{"formula": "Pd(111) [Fm-3m] grown on MgF2(101) [P42/mnm]", "xc": "r2SCAN+rVV10", "minimum distance across the interface d_min [Å]": 2.36, "interface dipole [eV]": 0.28}
{"formula": "InO6Sr2Zr", "sg": "P21/c, #14", "xc": "r²SCAN", "volume magnetization μ0M [T]": 0.083, "spin polarization at the Fermi level [%]": -100}